r2SCAN, with a core hole gives zinc-blende BP (space group #216) (element: P) a mean P 2p3/2 binding energy with a core hole of 129.20 eV and a range of the P 2p3/2 binding energies over the sites of 0.00 eV.